First-principles data

Task: estimate the r2SCAN+rVV10 result for Sr$_{2}$Au$_{2}$SbP (space group P$\bar{6}$m2, hexagonal).
Answer: 4d-projected local density of states at the Fermi level per eV per strontium atom 0.035, 5d-projected local density of states at the Fermi level per eV per gold atom 0.024, 5s-projected local density of states at the Fermi level per eV per antimony atom 0.002, 5p-projected local density of states at the Fermi level per eV per antimony atom 0.12 and 3p-projected local density of states at the Fermi level per eV per phosphorus atom 0.059

Q: What does r2SCAN+rVV10 give for Bi4AlSr4 (space group No. 137)?
A: The 4d-projected local density of states at the Fermi level per eV per strontium atom is 0.19, the 3p-projected local density of states at the Fermi level per eV per aluminum atom is 0.014, the 6s-projected local density of states at the Fermi level per eV per bismuth atom is 0.004 and the 6p-projected local density of states at the Fermi level per eV per bismuth atom is 0.88.

Q: What does r²SCAN give for V$_{2}$GeN (space group P6$_{3}$/mmc, hexagonal)?
A: The 3d-projected local density of states at the Fermi level per eV per vanadium atom is 0.72, the 4s-projected local density of states at the Fermi level per eV per germanium atom is 0.012, the 4p-projected local density of states at the Fermi level per eV per germanium atom is 0.12 and the 2p-projected local density of states at the Fermi level per eV per nitrogen atom is 0.056.

Q: What does r2SCAN+rVV10 give for Na$_{2}$CrHf$_{2}$Te$_{6}$ (sodium chromium hafnium telluride) (space group C2/m, monoclinic)?
A: The 3d-projected local density of states at the Fermi level per eV per chromium atom is 0.27, the 5d-projected local density of states at the Fermi level per eV per hafnium atom is 0.37, the 5s-projected local density of states at the Fermi level per eV per tellurium atom is 0.004 and the 5p-projected local density of states at the Fermi level per eV per tellurium atom is 0.044.

Q: What does r²SCAN give for Ba3YNb2O9 (space group P-3m1)?
A: The 5d-projected local density of states at the Fermi level per eV per barium atom is 0.051, the 4d-projected local density of states at the Fermi level per eV per yttrium atom is 0.22, the 4d-projected local density of states at the Fermi level per eV per niobium atom is 0.94 and the 2p-projected local density of states at the Fermi level per eV per oxygen atom is 0.033.

Q: What does r2SCAN+U give for Ca$_{2}$MnScO$_{6}$ (calcium manganese scandium oxide) (space group P2$_{1}$/c, monoclinic)?
A: The 3d-projected local density of states at the Fermi level per eV per calcium atom is 0.076, the 3d-projected local density of states at the Fermi level per eV per manganese atom is 0.62, the 3d-projected local density of states at the Fermi level per eV per scandium atom is 0.046 and the 2p-projected local density of states at the Fermi level per eV per oxygen atom is 1.11.

Task: estimate the r²SCAN result for Ni$_{2}$PdSe$_{4}$ (nickel palladium selenide) (space group Fd$\bar{3}$m, cubic).
Answer: 3d-projected local density of states at the Fermi level per eV per nickel atom 0.45, 4d-projected local density of states at the Fermi level per eV per palladium atom 0.40 and 4p-projected local density of states at the Fermi level per eV per selenium atom 0.40

Q: What does r²SCAN give for Sc$_{2}$Ir$_{3}$Si (scandium iridium silicide) (space group P6$_{3}$/mmc, hexagonal)?
A: The 3d-projected local density of states at the Fermi level per eV per scandium atom is 0.39, the 5d-projected local density of states at the Fermi level per eV per iridium atom is 0.45 and the 3p-projected local density of states at the Fermi level per eV per silicon atom is 0.30.

Q: What does r²SCAN give for the Ru-Ir-Ga compound Ru$_{2}$IrGa$_{4}$ (space group I4/mmm, tetragonal)?
A: The 4d-projected local density of states at the Fermi level per eV per ruthenium atom is 0.33, the 5d-projected local density of states at the Fermi level per eV per iridium atom is 0.14, the 4s-projected local density of states at the Fermi level per eV per gallium atom is 0.008 and the 4p-projected local density of states at the Fermi level per eV per gallium atom is 0.12.

Q: What does r²SCAN give for RhPdPtSn (space group Pmmm)?
A: The 4d-projected local density of states at the Fermi level per eV per rhodium atom is 1.58, the 4d-projected local density of states at the Fermi level per eV per palladium atom is 0.87, the 5d-projected local density of states at the Fermi level per eV per platinum atom is 0.87, the 5s-projected local density of states at the Fermi level per eV per tin atom is 0.16 and the 5p-projected local density of states at the Fermi level per eV per tin atom is 0.098.

Q: What does r²SCAN give for the Sc-Ir-Ga compound ScIr$_{2}$Ga (space group P4/mmm, tetragonal)?
A: The 3d-projected local density of states at the Fermi level per eV per scandium atom is 0.080, the 5d-projected local density of states at the Fermi level per eV per iridium atom is 0.16, the 4s-projected local density of states at the Fermi level per eV per gallium atom is 0.036 and the 4p-projected local density of states at the Fermi level per eV per gallium atom is 0.090.

Q: What does r²SCAN give for La8RuRhIr2 (space group P2/m)?
A: The 5d-projected local density of states at the Fermi level per eV per lanthanum atom is 0.81, the 4f-projected local density of states at the Fermi level per eV per lanthanum atom is 0.074, the 4d-projected local density of states at the Fermi level per eV per ruthenium atom is 0.14, the 4d-projected local density of states at the Fermi level per eV per rhodium atom is 0.11 and the 5d-projected local density of states at the Fermi level per eV per iridium atom is 0.11.

Task: estimate the r²SCAN result for BaZn2In (space group R3m).
Answer: 5d-projected local density of states at the Fermi level per eV per barium atom 1.09, 3d-projected local density of states at the Fermi level per eV per zinc atom 0.010, 5s-projected local density of states at the Fermi level per eV per indium atom 0.025 and 5p-projected local density of states at the Fermi level per eV per indium atom 0.85

Q: What does r²SCAN give for the Ca-Pd-Zn compound CaPdZn$_{3}$ (space group Cmcm, orthorhombic)?
A: The 3d-projected local density of states at the Fermi level per eV per calcium atom is 0.50, the 4d-projected local density of states at the Fermi level per eV per palladium atom is 0.13 and the 3d-projected local density of states at the Fermi level per eV per zinc atom is 0.007.

Task: estimate the r²SCAN result for the Hf-Mo-Mn compound HfMo$_{3}$Mn$_{8}$ (space group P3m1, trigonal).
Answer: 5d-projected local density of states at the Fermi level per eV per hafnium atom 0.70, 4d-projected local density of states at the Fermi level per eV per molybdenum atom 1.00 and 3d-projected local density of states at the Fermi level per eV per manganese atom 0.46

Task: estimate the r²SCAN result for Y$_{2}$Nb$_{2}$C$_{3}$ (yttrium niobium carbide) (space group C2/m, monoclinic).
Answer: 4d-projected local density of states at the Fermi level per eV per yttrium atom 0.47, 4d-projected local density of states at the Fermi level per eV per niobium atom 0.70 and 2p-projected local density of states at the Fermi level per eV per carbon atom 0.12

Task: estimate the r²SCAN result for the Ca-Zr-Ir compound CaZrIr$_{2}$ (space group P4/mmm, tetragonal).
Answer: 3d-projected local density of states at the Fermi level per eV per calcium atom 0.12, 4d-projected local density of states at the Fermi level per eV per zirconium atom 0.20 and 5d-projected local density of states at the Fermi level per eV per iridium atom 0.31

Q: What does r²SCAN give for the Ti-Rh-Sn compound Ti$_{2}$Rh$_{5}$Sn (space group Pbam, orthorhombic)?
A: The 3d-projected local density of states at the Fermi level per eV per titanium atom is 0.20, the 4d-projected local density of states at the Fermi level per eV per rhodium atom is 0.46, the 5s-projected local density of states at the Fermi level per eV per tin atom is 0.015 and the 5p-projected local density of states at the Fermi level per eV per tin atom is 0.11.

Q: What does r²SCAN give for the Mg-Ni-Bi compound Mg$_{4}$NiBi (space group C2/c, monoclinic)?
A: The 3d-projected local density of states at the Fermi level per eV per nickel atom is 0.33, the 6s-projected local density of states at the Fermi level per eV per bismuth atom is 0.022 and the 6p-projected local density of states at the Fermi level per eV per bismuth atom is 0.26.

Q: What does r2SCAN+rVV10 give for Ca$_{2}$AuSb (calcium gold antimonide) (space group P4/mmm, tetragonal)?
A: The 3d-projected local density of states at the Fermi level per eV per calcium atom is 0.18, the 5d-projected local density of states at the Fermi level per eV per gold atom is 0.018, the 5s-projected local density of states at the Fermi level per eV per antimony atom is 0.013 and the 5p-projected local density of states at the Fermi level per eV per antimony atom is 0.37.

Task: estimate the r2SCAN+rVV10 result for the In-Sn-Bi compound InSn$_{2}$Bi (space group I$\bar{4}$2d, tetragonal).
Answer: 5s-projected local density of states at the Fermi level per eV per indium atom 0.012, 5p-projected local density of states at the Fermi level per eV per indium atom 0.086, 5s-projected local density of states at the Fermi level per eV per tin atom 0.017, 5p-projected local density of states at the Fermi level per eV per tin atom 0.10, 6s-projected local density of states at the Fermi level per eV per bismuth atom 0.018 and 6p-projected local density of states at the Fermi level per eV per bismuth atom 0.073

Task: estimate the r²SCAN result for HfZrCSb (space group P$\bar{3}$m1, trigonal).
Answer: 5d-projected local density of states at the Fermi level per eV per hafnium atom 0.51, 4d-projected local density of states at the Fermi level per eV per zirconium atom 0.57, 2p-projected local density of states at the Fermi level per eV per carbon atom 0.094, 5s-projected local density of states at the Fermi level per eV per antimony atom 0.024 and 5p-projected local density of states at the Fermi level per eV per antimony atom 0.57

Task: estimate the r²SCAN result for Ta3Ge (space group P42/n).
Answer: 5d-projected local density of states at the Fermi level per eV per tantalum atom 0.56, 4s-projected local density of states at the Fermi level per eV per germanium atom 0.007 and 4p-projected local density of states at the Fermi level per eV per germanium atom 0.063

Q: What does r²SCAN give for the Ta-Cr-Pd compound TaCrPd$_{6}$ (space group P4/mmm, tetragonal)?
A: The 5d-projected local density of states at the Fermi level per eV per tantalum atom is 0.35, the 3d-projected local density of states at the Fermi level per eV per chromium atom is 1.06 and the 4d-projected local density of states at the Fermi level per eV per palladium atom is 0.18.

Task: estimate the r²SCAN result for the Y-Ru-Ga compound Y$_{2}$RuGa$_{2}$ (space group C2/m, monoclinic).
Answer: 4d-projected local density of states at the Fermi level per eV per yttrium atom 0.69, 4d-projected local density of states at the Fermi level per eV per ruthenium atom 0.66, 4s-projected local density of states at the Fermi level per eV per gallium atom 0.028 and 4p-projected local density of states at the Fermi level per eV per gallium atom 0.48

Q: What does r²SCAN give for the Y-Mg-Ag compound YMg$_{3}$Ag$_{2}$ (space group P6/mmm, hexagonal)?
A: The 4d-projected local density of states at the Fermi level per eV per yttrium atom is 1.59 and the 4d-projected local density of states at the Fermi level per eV per silver atom is 0.038.

Q: What does r²SCAN give for Sc$_{5}$Bi$_{3}$S (scandium bismuth sulfide) (space group P6$_{3}$/mcm, hexagonal)?
A: The 3d-projected local density of states at the Fermi level per eV per scandium atom is 1.05, the 6s-projected local density of states at the Fermi level per eV per bismuth atom is 0.008, the 6p-projected local density of states at the Fermi level per eV per bismuth atom is 0.069 and the 3p-projected local density of states at the Fermi level per eV per sulfur atom is 0.042.

Task: estimate the r²SCAN result for Pd3Ag4 (space group C2/m).
Answer: 4d-projected local density of states at the Fermi level per eV per palladium atom 0.61 and 4d-projected local density of states at the Fermi level per eV per silver atom 0.051

Task: estimate the r²SCAN result for UPu$_{3}$P$_{4}$ (uranium plutonium phosphide) (space group Pm$\bar{3}$m, cubic).
Answer: 6d-projected local density of states at the Fermi level per eV per uranium atom 0.21, 5f-projected local density of states at the Fermi level per eV per uranium atom 1.40, 6d-projected local density of states at the Fermi level per eV per plutonium atom 0.14, 5f-projected local density of states at the Fermi level per eV per plutonium atom 1.42 and 3p-projected local density of states at the Fermi level per eV per phosphorus atom 0.058

Task: estimate the r²SCAN result for BaPd6Ga4 (space group P-6m2).
Answer: 5d-projected local density of states at the Fermi level per eV per barium atom 0.54, 4d-projected local density of states at the Fermi level per eV per palladium atom 0.25, 4s-projected local density of states at the Fermi level per eV per gallium atom 0.075 and 4p-projected local density of states at the Fermi level per eV per gallium atom 0.44

Task: estimate the r²SCAN result for Hf$_{5}$Sn$_{2}$C$_{3}$ (hafnium tin carbide) (space group R$\bar{3}$m, rhombohedral).
Answer: 5d-projected local density of states at the Fermi level per eV per hafnium atom 0.36, 5s-projected local density of states at the Fermi level per eV per tin atom 0.022, 5p-projected local density of states at the Fermi level per eV per tin atom 0.20 and 2p-projected local density of states at the Fermi level per eV per carbon atom 0.054

Task: estimate the r²SCAN result for the Mg-Pd-Ga compound MgPd$_{6}$Ga (space group Cmmm, orthorhombic).
Answer: 4d-projected local density of states at the Fermi level per eV per palladium atom 0.56, 4s-projected local density of states at the Fermi level per eV per gallium atom 0.17 and 4p-projected local density of states at the Fermi level per eV per gallium atom 0.21